Simulation summary

formula	space group	theory	result
Sc2In2AlGa3O12	No. 146	SevenNet-0 (machine-learned potential)	unit cell volume (hexagonal axes) 662.8 Å³; number of atoms in the cell 60
In3GaAl2As6	No. 8	DFT (PBEsol)	unit cell volume 608.8 Å³; number of atoms in the cell 24
Au2Bi3	No. 194	DFT (PBEsol)	unit cell volume 267.3 Å³; number of formula units Z 2; volume per atom 26.73 Å³
Cs2SnCl2I2	No. 139	r2SCAN meta-GGA	unit cell volume (14 atoms) 602.1 Å³
In16As15N	No. 217	r²SCAN+rVV10	unit cell volume (64 atoms) 1735 Å³
SrZn2As2	No. 164	DFT (PBEsol)	unit cell volume 108.8 Å³; number of atoms in the cell 5; volume per atom 21.76 Å³
Lu2Pd2In	No. 127	DFT (PBEsol)	unit cell volume (10 atoms) 203.3 Å³
RbCd4P2As	No. 123	MS1	unit cell volume 211.3 Å³; number of formula units Z 1; volume per atom 26.41 Å³
Nb2RuIr5	No. 55	r2SCAN meta-GGA	unit cell volume (16 atoms) 236.2 Å³
Hf2IrNi3	No. 166	DFT (PBEsol)	unit cell volume (hexagonal axes) 253.1 Å³; number of formula units Z 3; volume per atom 14.06 Å³
SnO2	No. 180	RPBE	unit cell volume 213.7 Å³; number of formula units Z 3
Pd2Ni2GeSi3	No. 6	DFT (PBE)	unit cell volume 112.8 Å³; number of formula units Z 1
KCu3Sn2O6	No. 12	r2SCAN meta-GGA	unit cell volume (24 atoms) 339.8 Å³
InNbMoO7	No. 11	r²SCAN+rVV10	unit cell volume (Z = 2) 262.8 Å³
Sr3Ir	No. 63	rev-vdW-DF2	unit cell volume (16 atoms) 562.1 Å³
alpha-Co	No. 194	MEAM (force field)	unit cell volume 22.10 Å³; number of atoms in the cell 2
In3GaN4	P3m1	GFN1-xTB (tight binding)	unit cell volume 129.1 Å³; number of atoms in the cell 8
Be2(BO3)F	R-3c	r2SCAN meta-GGA	unit cell volume (hexagonal axes, Z = 6) 425.5 Å³
Ba8Bi4O17	No. 8	r2SCAN meta-GGA	unit cell volume (Z = 2) 1046 Å³
cubic HgF2	-	MACE-MPA-0 (a learned potential that was trained on PBE), at its own relaxed structure and not DFT's	unit cell volume 182.3 Å³; number of formula units Z 4; volume per atom 15.19 Å³
CuCrO4	No. 74	r²SCAN+U	unit cell volume (24 atoms) 288.5 Å³
anhydrite (CaSO4)	-	DFT-LDA	unit cell volume 292.7 Å³; number of formula units Z 4
CaTh(AsO4)2	No. 119	r2SCAN meta-GGA	unit cell volume (Z = 2) 335.0 Å³
IrPd	P4/mmm	DFT (PBEsol)	unit cell volume 28.47 Å³; number of atoms in the cell 2
InAlP2	No. 160	optPBE-vdW	unit cell volume (hexagonal axes) 569.6 Å³; number of atoms in the cell 24
Nb6AgTe	No. 63	r2SCAN meta-GGA	unit cell volume 637.1 Å³; number of formula units Z 4
TaVN2	P3m1	optB88-vdW	unit cell volume 137.5 Å³; number of atoms in the cell 12
CuZn2AlTe4	No. 121	PBEsol+U	unit cell volume (Z = 2) 435.0 Å³; volume per atom 27.19 Å³
orthorhombic CdSnO3	-	r²SCAN+D3(BJ)-ATM	unit cell volume (20 atoms) 240.9 Å³; volume per atom 12.04 Å³
KCrSe2	No. 166	DFT (PBE)	unit cell volume (hexagonal axes, Z = 3) 286.4 Å³
CeZrCSe	P63mc	DFT (PBE)	unit cell volume (8 atoms) 150.5 Å³
VZrCN	No. 99	optB88-vdW	unit cell volume 88.28 Å³; number of atoms in the cell 8